DFT results

We ran RPBE on cubic Ba2ZrRuO6 (Fm-3m, no. 225) and found that its unit cell volume (40 atoms) is 575.3 Å³.

When monoclinic Al3PAsSb (Cm, no. 8) is calculated with PBEsol, the unit cell volume is 286.5 Å³ and the number of formula units Z is 2.